Computed values

According to r²SCAN+rVV10, neutral Vac(Se) in 2H beta-GaSe (Se-rich) has an energy of formation with atoms fixed at their unrelaxed positions of 3.53 eV and a change in total magnetization of 0.0 μB.
According to r²SCAN, a neutral N vacancy in YAl3N4 in Cm (site 2a at 0.57 0 0.27, N-rich) has an energy of formation with atoms fixed at their unrelaxed positions of 4.20 eV and a change in total magnetization of 1 μB.
At the r²SCAN+rVV10 level, a neutral As vacancy in Cd2GeSiAs4 in I-4 (As-rich) shows an energy of formation with atoms fixed at their unrelaxed positions of 2.95 eV.
At the r²SCAN level, neutral Vac(Sr) in Sr2ZrIrO6 in I4/m, no. 87 (Sr-rich) shows an energy of formation with atoms fixed at their unrelaxed positions of 7.06 eV and a change in total magnetization of 2 μB.
According to r²SCAN+rVV10, neutral Vac(Bi) in Bi2Se2S in R-3m, no. 166 (Bi-rich) (remark: ends as Se on Bi's site beside a vacancy of Se) has an energy of formation with atoms fixed at their unrelaxed positions of 3.59 eV.
According to r²SCAN, a neutral V vacancy in Ba3V4O13 in C2/c (site 8f at 0.09 0.19 -0.0, V-rich) has an energy of formation with atoms fixed at their unrelaxed positions of 16.71 eV and a change in total magnetization of 1 μB.
According to r²SCAN, neutral Vac(Sr) in Sr3YRhO6 in R-3c, no. 167 (Sr-rich) has an energy of formation with atoms fixed at their unrelaxed positions of 8.10 eV and a change in total magnetization of 2 μB.
At the r²SCAN level, neutral Vac(Ca) in CaCu4Al8 in I4/mmm, no. 139 (Ca-rich) shows an energy of formation with atoms fixed at their unrelaxed positions of 2.36 eV and a change in total magnetization of 0.0 μB.
According to r²SCAN, a neutral Al vacancy in Y2AlGe3 in Pnma (Al-rich) has an energy of formation with atoms fixed at their unrelaxed positions of 0.95 eV.
According to r²SCAN+rVV10, neutral Vac(Te) in In2Te in Cmcm, no. 63 (Te-rich) has an energy of formation with atoms fixed at their unrelaxed positions of 2.00 eV.
According to r²SCAN, neutral Vac(Y) in δ-Y2S3 (site 2e at 0.01 0.25 0.1, Y-rich) has an energy of formation with atoms fixed at their unrelaxed positions of 9.96 eV.
At the r²SCAN level, neutral Vac(Sn) in half-Heusler TaCoSn (Sn-rich) shows an energy of formation with atoms fixed at their unrelaxed positions of 5.81 eV.
According to r²SCAN, neutral Vac(Ru) in YRuSi in Pnma, no. 62 (Ru-rich) has an energy of formation with atoms fixed at their unrelaxed positions of 1.99 eV and a change in total magnetization of 0.0 μB.
According to r²SCAN, neutral Vac(O) in Mg2SiO4 in Cmc21, no. 36 (site 4a at 0 0.25 0.36, O-rich) has an energy of formation with atoms fixed at their unrelaxed positions of 6.84 eV and a change in total magnetization of 0.0 μB.
According to r²SCAN+rVV10, a neutral Cl vacancy in Cs4ICl3 in Cmmm (site 4e at 0.25 0.25 0, Cl-rich) has an energy of formation with atoms fixed at their unrelaxed positions of 4.77 eV and a change in total magnetization of 1 μB.
According to r²SCAN, a neutral La vacancy in La3AlTiS7 in P63 (La-rich) has an energy of formation with atoms fixed at their unrelaxed positions of 5.98 eV and a change in total magnetization of -3 μB.
At the r²SCAN level, neutral Vac(Se) in Sc2SeS2 in Immm, no. 71 (Se-rich) shows an energy of formation with atoms fixed at their unrelaxed positions of 4.49 eV and a change in total magnetization of 0.0 μB.
At the r²SCAN level, a neutral O vacancy in Ba2ZrTiO6 in Fm-3m (O-rich) shows an energy of formation with atoms fixed at their unrelaxed positions of 6.81 eV.
At the r²SCAN level, a neutral N vacancy in Ti4InN in Cmcm (N-rich) shows an energy of formation with atoms fixed at their unrelaxed positions of 4.41 eV and a change in total magnetization of -0.6 μB.
At the r²SCAN level, neutral Vac(Ca) in CaCu3Ir4O12 in Im-3, no. 204 (Ca-rich) shows an energy of formation with atoms fixed at their unrelaxed positions of 7.10 eV and a change in total magnetization of 2.2 μB.
At the r²SCAN level, neutral Vac(Cu) in Y5Mg8Cu5 in Pmma, no. 51 (site 2e at 0.25 0 0.78, Cu-rich) shows an energy of formation with atoms fixed at their unrelaxed positions of 0.90 eV and a change in total magnetization of 0.0 μB.
At the r²SCAN level, a neutral Er vacancy in ErSF in P4/nmm (Er-rich) shows an energy of formation with atoms fixed at their unrelaxed positions of 11.14 eV.
According to r²SCAN, neutral Vac(O) in Ba2Bi2O5 in P21/c, no. 14 (site 4e at 0.31 0.73 0.96, O-rich) has an energy of formation with atoms fixed at their unrelaxed positions of 3.80 eV and a change in total magnetization of 0.0 μB.
According to r²SCAN+rVV10, a neutral As vacancy in zinc-blende InAs in F-43m (As-rich) has an energy of formation with atoms fixed at their unrelaxed positions of 2.69 eV and a change in total magnetization of 0.9 μB.